Calculated properties

Tl2SeO4 (space group Pnma, #62) / DFT-r2SCAN / modulus of elasticity in shear (isotropic) 7.50 GPa / isotropic modulus of elasticity E 20.4 GPa / isotropic Poisson's ratio 0.363 / elastic stiffness c11 38.5 GPa / elastic stiffness c12 17.8 GPa / elastic stiffness c13 16.6 GPa